Computed values

LaTa3O9 (P21/m)
functional: r²SCAN
shear modulus: 89 GPa
Young's modulus: 219 GPa

Zr4VN4 (I4/m)
functional: r²SCAN
shear modulus: 132 GPa
Young's modulus: 324 GPa
Poisson ratio: 0.23
density: 6.84 g/cm³
hydrostatic bulk modulus: 198 GPa
universal anisotropy index: 0.16

FeSi4P4 (P1)
functional: r²SCAN+rVV10
shear modulus: 101 GPa
Young's modulus: 238 GPa

BaDyCuTe3 (Cmcm)
functional: r²SCAN
shear modulus: 19 GPa
Young's modulus: 49 GPa